First-principles data

## CsW3Br3Cl4 in P-31c
r2SCAN+U+rVV10 results
E_hull: 239 meV/atom
volumetric mass density: 5.51 g/cm³

## W3MoSe8 in P-6m2
optB86b-vdW results
volumetric mass density: 8.59 g/cm³
decomposition energy (negative if stable): 1 meV/atom

## CrFe₂O₅ in #15
r2SCAN+U results
E_hull: 60 meV/atom
volumetric mass density: 4.99 g/cm³

## ordered Ti₀.₅Zr₀.₅Zn in #123
HSE results
lowest zone-centre optic mode frequency (negative when imaginary): 153.0 cm⁻¹

## O-form P₂O₅, O-site F, Wyckoff site 16b, x = 0.08, y = 0.31, z = 0.02, growth conditions minimizing the defect formation energy
r2SCAN with HSE06 band edges results
formation energy at the VBM for charge state +1: -2.95 eV
formation energy at the VBM for charge state 0: 1.81 eV
formation energy at the VBM for charge state -1: 6.03 eV

## Mg₅Ca₃ in #65
r²SCAN results
shear elastic modulus: 15.5 GPa
modulus of elasticity: 39.4 GPa
Poisson's ratio: 0.27
volumetric mass density: 1.73 g/cm³
B: 28.3 GPa
universal anisotropy index A^U: 4.4

## Al₃TaZr₄ in #140
r²SCAN results
mean atoms-in-molecules (AIM) basin volume for Zr: 17.8 Å³
mean atoms-in-molecules (AIM) basin volume for Ta: 22.3 Å³
mean atoms-in-molecules (AIM) basin volume for Al: 22.0 Å³

## K3MoO4 in Pmn21
r2SCAN+U results
electron mass parallel to the c-axis: 0.73 m_e
me*[100]: 0.79 m_e
electron effective mass along b: 0.80 m_e

## GaAuSrBa in #160, same cell size and shape as BaSrIrGa
r²SCAN results
average nearest-neighbor distance ⟨dNN⟩: 2.925 Å
average nearest-neighbor distance at the 3-coordinate Au site: 2.517 Å

## Y₆IO₁₂ in #148
r²SCAN results
mean atoms-in-molecules (AIM) basin volume for Y: 12.5 Å³
mean atoms-in-molecules (AIM) basin volume for I: 11.3 Å³
mean atoms-in-molecules (AIM) basin volume for O: 14.6 Å³

## Rb3Ti3O(PO4)3(P2O7) in Pca21
optB88-vdW results
enthalpy of formation: -2.7 eV atom⁻¹

## NbAs₂ in #12
r2SCAN+SOC results
remark: The undoped crystal's own electrons and holes change the coefficient by 10 μV/K or more up to 10²⁰ per cm³ at 300 K, up to 10²¹ at 600 K and up to 10²¹ at 900 K, and the second set's often at heavier doping and lower temperature too. Those values, of which some even have their sign reversed, hang on the overlap, and on giving electrons and holes the same relaxation time. r2SCAN can close a real gap. HSE06 gives these bands no gap
σ/τ (no doping, third principal direction, T = 300 K): 14 ×10¹⁸ per Ω m s
σ/τ (no doping, third principal direction, T = 600 K): 19 ×10¹⁸ per Ω m s
σ/τ (no doping, third principal direction, T = 900 K): 26 ×10¹⁸ per Ω m s

## C₁₀H₁₄Cl₂MnN₂O₂ in #2
r2SCAN+rVV10 shifted to the HSE06 gap results
n(0): 1.70
electronic dielectric constant: 2.90
real part of the complex refractive index at 589 nm: 1.73
long-wavelength birefringence: 0.210
birefringence Δn at 589 nm: 0.226
Abbe's number: 37

## Mg2Sn2P3As in C2, +2.25% biaxial strain in the (001) plane, other dimensions held
PBEsol+D3(BJ) results
calculated min. direct gap: 0.958 eV

## ReTm₂B₆ in #55
r²SCAN results
dNN(B–B): 1.73 Å
shortest Re–B distance: 2.34 Å
shortest Tm–B distance: 2.57 Å

## Ga₂B₄N₅As in #156
rVV10 results
enthalpy of formation: 0.1 eV atom⁻¹